{"formula": "C6H14CuN2O5", "sg": "C2/c", "xc": "r²SCAN+rVV10", "⟨V_Bader⟩(N) [Å^3]": 12.3, "⟨V_Bader⟩(H) [Å^3]": 4.8, "⟨V_Bader⟩(Cu) [Å^3]": 10.2, "⟨V_Bader⟩(C) [Å^3]": 7.2, "⟨V_Bader⟩(O) [Å^3]": 16.3}
{"formula": "Y6SnBi2Te3", "sg": "C2/m", "xc": "r²SCAN+rVV10", "⟨V_Bader⟩(Y) [Å^3]": 17.3, "⟨V_Bader⟩(Sn) [Å^3]": 42.6, "⟨V_Bader⟩(Bi) [Å^3]": 43.4, "⟨V_Bader⟩(Te) [Å^3]": 42.2}
{"formula": "RaPb2Br6", "sg": "P-31m", "xc": "r²SCAN+rVV10", "⟨V_Bader⟩(Ra) [Å^3]": 34.0, "⟨V_Bader⟩(Pb) [Å^3]": 25.2, "⟨V_Bader⟩(Br) [Å^3]": 44.1}
{"formula": "Y2Au3Al6", "sg": "P-62m", "xc": "r²SCAN", "⟨V_Bader⟩(Y) [Å^3]": 16.3, "⟨V_Bader⟩(Au) [Å^3]": 37.0, "⟨V_Bader⟩(Al) [Å^3]": 12.1}
{"formula": "In10GaSn4", "sg": "I4/m", "xc": "r²SCAN", "⟨V_Bader⟩(In) [Å^3]": 29.6, "⟨V_Bader⟩(Ga) [Å^3]": 22.9, "⟨V_Bader⟩(Sn) [Å^3]": 31.4}
{"formula": "Hf4Ni3As8", "sg": "P-4m2", "xc": "r²SCAN", "⟨V_Bader⟩(Hf) [Å^3]": 13.5, "⟨V_Bader⟩(Ni) [Å^3]": 12.0, "⟨V_Bader⟩(As) [Å^3]": 20.1}
{"formula": "Y4Mg7Ge6", "sg": "C2/m", "xc": "r²SCAN", "⟨V_Bader⟩(Y) [Å^3]": 17.6, "⟨V_Bader⟩(Mg) [Å^3]": 7.1, "⟨V_Bader⟩(Ge) [Å^3]": 41.6}
{"formula": "TiRhGe", "sg": "Pnma", "xc": "r²SCAN", "⟨V_Bader⟩(Ti) [Å^3]": 10.5, "⟨V_Bader⟩(Rh) [Å^3]": 18.3, "⟨V_Bader⟩(Ge) [Å^3]": 16.4}
{"formula": "GdRu2B2", "sg": "Fddd", "xc": "r²SCAN", "⟨V_Bader⟩(Gd) [Å^3]": 17.0, "⟨V_Bader⟩(Ru) [Å^3]": 17.6, "⟨V_Bader⟩(B) [Å^3]": 9.9}
{"formula": "RhAu3Sn6", "sg": "P2_1/c", "xc": "r²SCAN", "⟨V_Bader⟩(Rh) [Å^3]": 19.6, "⟨V_Bader⟩(Au) [Å^3]": 24.6, "⟨V_Bader⟩(Sn) [Å^3]": 22.5}
{"formula": "weberite Na2CuInF7", "xc": "r²SCAN+U", "⟨V_Bader⟩(Na) [Å^3]": 8.4, "⟨V_Bader⟩(Cu) [Å^3]": 9.1, "⟨V_Bader⟩(In) [Å^3]": 11.0, "⟨V_Bader⟩(F) [Å^3]": 14.9}
{"formula": "Nb4VB6", "sg": "Cmmm", "xc": "r²SCAN", "⟨V_Bader⟩(Nb) [Å^3]": 12.8, "⟨V_Bader⟩(V) [Å^3]": 8.8, "⟨V_Bader⟩(B) [Å^3]": 9.2}
{"formula": "SrLaFeO4", "sg": "I4mm", "xc": "r²SCAN+U", "⟨V_Bader⟩(Sr) [Å^3]": 16.0, "⟨V_Bader⟩(La) [Å^3]": 18.4, "⟨V_Bader⟩(Fe) [Å^3]": 7.2, "⟨V_Bader⟩(O) [Å^3]": 13.4}
{"formula": "TlP15", "sg": "P-1", "xc": "r²SCAN+rVV10", "⟨V_Bader⟩(Tl) [Å^3]": 30.5, "⟨V_Bader⟩(P) [Å^3]": 22.0}
{"formula": "Rh12IrPt3", "sg": "P4/mmm", "xc": "r²SCAN", "⟨V_Bader⟩(Rh) [Å^3]": 13.5, "⟨V_Bader⟩(Ir) [Å^3]": 15.2, "⟨V_Bader⟩(Pt) [Å^3]": 15.8}
{"formula": "Hf3CoRh2", "sg": "P4/mmm", "xc": "r²SCAN", "⟨V_Bader⟩(Hf) [Å^3]": 13.6, "⟨V_Bader⟩(Co) [Å^3]": 17.8, "⟨V_Bader⟩(Rh) [Å^3]": 21.2}
{"formula": "Sc7GaS5", "sg": "Cmcm", "xc": "r²SCAN", "⟨V_Bader⟩(Sc) [Å^3]": 12.2, "⟨V_Bader⟩(Ga) [Å^3]": 34.3, "⟨V_Bader⟩(S) [Å^3]": 24.6}
{"formula": "BaRuIrB2", "sg": "I-4m2", "xc": "r²SCAN", "⟨V_Bader⟩(Ba) [Å^3]": 26.9, "⟨V_Bader⟩(Ru) [Å^3]": 18.2, "⟨V_Bader⟩(Ir) [Å^3]": 20.9, "⟨V_Bader⟩(B) [Å^3]": 12.0}
{"formula": "FeGeAsO", "sg": "P4/nmm", "xc": "r²SCAN+rVV10", "⟨V_Bader⟩(Fe) [Å^3]": 13.8, "⟨V_Bader⟩(Ge) [Å^3]": 19.0, "⟨V_Bader⟩(As) [Å^3]": 27.4, "⟨V_Bader⟩(O) [Å^3]": 15.2}
{"formula": "TlSe-type TlS", "xc": "r²SCAN+rVV10", "⟨V_Bader⟩(Tl) [Å^3]": 24.3, "⟨V_Bader⟩(S) [Å^3]": 27.3}
{"formula": "rubidium-intercalated graphite (RbC8)", "xc": "r²SCAN", "⟨V_Bader⟩(Rb) [Å^3]": 35.2, "⟨V_Bader⟩(C) [Å^3]": 10.6}
{"formula": "ordered Mg0.625Zn0.375", "sg": "C2/m", "xc": "r²SCAN", "⟨V_Bader⟩(Mg) [Å^3]": 7.8, "⟨V_Bader⟩(Zn) [Å^3]": 37.6}
{"formula": "Sc3MnC4", "sg": "Immm", "xc": "r²SCAN", "⟨V_Bader⟩(Sc) [Å^3]": 9.6, "⟨V_Bader⟩(Mn) [Å^3]": 12.1, "⟨V_Bader⟩(C) [Å^3]": 12.6}
{"formula": "Y4SbTeSe2", "sg": "P2/m", "xc": "r²SCAN+rVV10", "⟨V_Bader⟩(Y) [Å^3]": 16.6, "⟨V_Bader⟩(Sb) [Å^3]": 40.2, "⟨V_Bader⟩(Te) [Å^3]": 39.6, "⟨V_Bader⟩(Se) [Å^3]": 32.4}